crystal, symmetry, theory, result
Cr₄ReB₃, "I4/mcm, No. 140", DFT-r2SCAN, tensile modulus 394 GPa
Be₄B₆O₁₃, "I4̄3m, No. 217", DFT-r2SCAN, cell volume per atom 7.4 Å3/atom